Computed values

Cu (copper) (Fm-3m)
functional: EAM (force field)
unit cell volume: 47.19 Å³
number of atoms in the cell: 4

Zr<sub>2</sub>Br<sub>5</sub>Cl (Amm2)
functional: rVV10
unit cell volume: 481.2 Å³
number of formula units Z: 2

KMnMoO<sub>4</sub>F (C2/c)
functional: DFT (r2SCAN)
unit cell volume (Z = 4): 494.4 Å³

CrVO<sub>3</sub> (R3m)
functional: r²SCAN+U
unit cell volume (hexagonal axes, 15 atoms): 156.2 Å³